Computed values

| formula | symmetry | case | method | remark | formation energy [eV/atom] |
|---|---|---|---|---|---|
| GaAl4 intermetallic | I4/mmm | - | r2SCAN meta-GGA | - | 0.0 |
| As6Ge2NbTa | C2/m | - | r2SCAN+rVV10 | - | -0.3 |
| magnesium indium aluminum sulfide MgInAlS4 | Imma | - | r2SCAN meta-GGA | - | -1.2 |
| vacancy-ordered double perovskite Cs2SnBr6 | Fm-3m | - | BLYP | - | -1.3 |
| MgV2O2(PO4)2 | P1 | - | r2SCAN+U | - | -2.6 |
| Zn2I2BrCl | Cmc21 | - | HSE06 hybrid DFT | - | -0.9 |
| Ba3FeO5 | Pnma | - | r2SCAN+U | - | -2.5 |
| nickel oxide NiO2 | Pa-3 | - | r2SCAN+U | - | -0.8 |
| Ga2SSe2 | Cc | - | PBEsol+D3(BJ) | doubtful: it includes the strain energy of another functional's geometry | -0.6 |
| MnO7RuS | P-1 | - | r2SCAN+U+rVV10 | - | -1.4 |
| Cd3Hg2MgSe2Te4 | P1 | - | PET-OMat-S (machine-learned potential) | - | -0.5 |
| potassium sodium holmium chloride K2NaHoCl6 | P2_1/c | - | r2SCAN+rVV10 | - | -2.5 |
| PtZn3 intermetallic | Pmmn | - | r2SCAN meta-GGA | - | -0.4 |
| YScCu intermetallic | I4mm | - | r2SCAN meta-GGA | - | -0.1 |
| SrMg6Al2 intermetallic | P4/mmm | - | revTPSS | - | -0.1 |
| PdCu2Si | Amm2 | - | PET-OMat-S (machine-learned potential) | - | -0.2 |
| hafnium molybdenum nitride Hf2MoN | Immm | - | optB86b-vdW | doubtful: it includes the strain energy of another functional's geometry | -0.7 |
| Sc2SbS5 | C2/m | - | r2SCAN+rVV10 | - | -1.4 |
| B13Cs3H16 | P23 | - | r2SCAN meta-GGA | - | -0.4 |
| O4Y2 | C2/m | - | r2SCAN meta-GGA | - | -3.2 |
| Mg2Pb2Se3Sn2Te3 | Pm | (1+1) SL | rMS-RPBEl | doubtful: it includes the strain energy of another functional's geometry | -0.5 |
| Ga3BP4 | Cm | - | GAM | - | -0.1 |
| CdHgZn2Te4 | P3m1 | - | r2SCAN meta-GGA | - | -0.4 |
| chromium tin fluoride CrSnF4 | C2/c | - | r2SCAN+U | - | -2.5 |
| Eu2RhCuIn4 intermetallic | Amm2 | - | r2SCAN meta-GGA | - | -0.5 |
| C7H8KNO3 | P2_1/c | - | r2SCAN+rVV10 | - | -0.5 |
| SrCaGa | Pnma | - | r2SCAN meta-GGA | - | -0.3 |
| PdAuSe4 | P2/m | - | r2SCAN meta-GGA | - | -0.2 |
| Pd5Pt2Au2 intermetallic | P-1 | - | r2SCAN meta-GGA | - | 0.0 |
| C4Cs3F4O12Pb5PoRb | R3m | - | PBE0 | - | -1.7 |
| AuMnNbSiSn | P2_1/m | - | r2SCAN meta-GGA | - | -0.2 |
| yttrium iridium arsenide YIrAs | I4_1md | - | PET-MAD-S 1.6 (machine-learned potential) | - | -1.1 |